Computed values

monoclinic CoNi [#12] was studied in r2SCAN, where its Ni quadrupolar coupling magnitude equals 1.79 MHz and its highest pure quadrupole resonance frequency of nickel equals 1.03 MHz.

Within r2SCAN, hexagonal Nb2VB6 [#191] is found to have a V quadrupolar coupling magnitude of 1.75 MHz and a highest pure quadrupole resonance frequency of vanadium of 0.374 MHz.

Within r2SCAN, tetragonal Pt9ZnIn2 [#123] is found to have an In quadrupolar coupling magnitude of 10.8 MHz and a highest pure quadrupole resonance frequency of indium of 1.80 MHz.

Within r2SCAN, hexagonal Mg2Zr3Au3 [#193] is found to have a Zr quadrupolar coupling magnitude of 18.7 MHz and a highest pure quadrupole resonance frequency of zirconium of 5.53 MHz.

monoclinic MnSbSe2Cl [#12] was studied in r²SCAN+rVV10, where its Cl quadrupolar coupling magnitude equals 12.0 MHz and its highest pure quadrupole resonance frequency of chlorine equals 6.56 MHz.

Ba3ZnPtO6 [R-3c] was studied in r2SCAN, where its Zn quadrupolar coupling magnitude equals 12.0 MHz, its highest pure quadrupole resonance frequency of zinc equals 3.59 MHz, its O-site Vzz equals 10.4 ×10²¹ V/m², its quadrupole asymmetry parameter for oxygen equals 0.46, its O quadrupolar coupling magnitude equals 6.44 MHz and its highest pure quadrupole resonance frequency of oxygen equals 1.86 MHz.

AlNbBr8 [Cmcm] was studied in r²SCAN+rVV10, where its Nb quadrupolar coupling magnitude equals 66.6 MHz and its highest pure quadrupole resonance frequency of niobium equals 10.9 MHz.

tetragonal CsCoOsP2 [#119] was studied in r2SCAN, where its Co quadrupolar coupling magnitude equals 11.0 MHz, its highest pure quadrupole resonance frequency of cobalt equals 2.35 MHz, its P-site Vzz equals -3.24 ×10²¹ V/m² and its quadrupole asymmetry parameter for phosphorus equals 0.87.

Within r2SCAN, MgHf4InC2 [P-6m2] is found to have an In quadrupolar coupling magnitude of 489 MHz, a highest pure quadrupole resonance frequency of indium of 81.5 MHz, a C-site Vzz of 0.24 ×10²¹ V/m² and a quadrupole asymmetry parameter for carbon of 0.00.

KLiZrO3 [Cmcm] was studied in r2SCAN, where its Li quadrupolar coupling magnitude equals 0.121 MHz, its highest pure quadrupole resonance frequency of lithium equals 0.065 MHz, its Zr-site Vzz equals 8.31 ×10²¹ V/m², its quadrupole asymmetry parameter for zirconium equals 0.87, its Zr quadrupolar coupling magnitude equals 35.4 MHz and its highest pure quadrupole resonance frequency of zirconium equals 9.55 MHz.

Within r2SCAN, hexagonal Nb4SiC2S [#187] is found to have a S quadrupolar coupling magnitude of 5.32 MHz and a highest pure quadrupole resonance frequency of sulfur of 2.66 MHz.

Within r2SCAN, orthorhombic Ti3BiN [#63] is found to have a N quadrupolar coupling magnitude of 0.641 MHz and a highest pure quadrupole resonance frequency of nitrogen of 0.496 MHz.

tetragonal Sr2MnPt4Sb3 [#115] was studied in r2SCAN, where its Mn quadrupolar coupling magnitude equals 25.6 MHz and its highest pure quadrupole resonance frequency of manganese equals 7.69 MHz.

Within r²SCAN+rVV10, orthorhombic Sr4BiS2 [#63] is found to have a S quadrupolar coupling magnitude of 2.33 MHz and a highest pure quadrupole resonance frequency of sulfur of 1.20 MHz.

Within r²SCAN+rVV10, rhombohedral Ba3CeVS6 [#167] is found to have a V quadrupolar coupling magnitude of 3.15 MHz, a highest pure quadrupole resonance frequency of vanadium of 0.676 MHz, a S-site Vzz of 2.16 ×10²¹ V/m², a quadrupole asymmetry parameter for sulfur of 0.18, a S quadrupolar coupling magnitude of 3.62 MHz and a highest pure quadrupole resonance frequency of sulfur of 1.82 MHz.

Within r²SCAN+rVV10, orthorhombic Rb2KAuO2 [#58] is found to have a K quadrupolar coupling magnitude of 9.88 MHz, a highest pure quadrupole resonance frequency of potassium of 5.04 MHz, an O-site Vzz of 10.6 ×10²¹ V/m², a quadrupole asymmetry parameter for oxygen of 0.15, an O quadrupolar coupling magnitude of 6.56 MHz and a highest pure quadrupole resonance frequency of oxygen of 1.96 MHz.

LaBiO3 [R3c] was studied in r2SCAN, where its Bi quadrupolar coupling magnitude equals 492 MHz, its highest pure quadrupole resonance frequency of bismuth equals 82.0 MHz, its O-site Vzz equals 6.04 ×10²¹ V/m², its quadrupole asymmetry parameter for oxygen equals 0.26, its O quadrupolar coupling magnitude equals 3.74 MHz and its highest pure quadrupole resonance frequency of oxygen equals 1.11 MHz.

hexagonal Al(IO3)3 [#173] was studied in r2SCAN, where its I quadrupolar coupling magnitude equals 938 MHz and its highest pure quadrupole resonance frequency of iodine equals 278 MHz.

Within r2SCAN, BaHfZn4 [P6/mmm] is found to have a Hf quadrupolar coupling magnitude of 117 MHz, a highest pure quadrupole resonance frequency of hafnium of 25.1 MHz, a Zn-site Vzz of 5.92 ×10²¹ V/m², a quadrupole asymmetry parameter for zinc of 0.00, a Zn quadrupolar coupling magnitude of 17.5 MHz and a highest pure quadrupole resonance frequency of zinc of 5.24 MHz.

monoclinic Ba4CuInS6 [#14] was studied in r²SCAN+rVV10, where its In quadrupolar coupling magnitude equals 50.3 MHz and its highest pure quadrupole resonance frequency of indium equals 8.28 MHz.

Within r²SCAN+U, K3CuNi2F9 [C2/m] is found to have a Ni quadrupolar coupling magnitude of 4.92 MHz and a highest pure quadrupole resonance frequency of nickel of 2.46 MHz.

Within r²SCAN+U, Sc2HfVO6 [R3] is found to have a V quadrupolar coupling magnitude of 0.485 MHz and a highest pure quadrupole resonance frequency of vanadium of 0.104 MHz.

Within r²SCAN+rVV10, Ca2N [R-3m] is found to have a N quadrupolar coupling magnitude of 0.685 MHz and a highest pure quadrupole resonance frequency of nitrogen of 0.514 MHz.

Within r2SCAN, orthorhombic LaNbNi2Sn2 [#31] is found to have a Nb quadrupolar coupling magnitude of 29.3 MHz and a highest pure quadrupole resonance frequency of niobium of 4.85 MHz.